compound & space group & method & Tc with μ* = 0.10 [K] & Tc with μ* = 0.16 [K] \\
\hline
B2 ScAl & Pm-3m & r2SCAN meta-GGA & 0.00 & 0.00 \\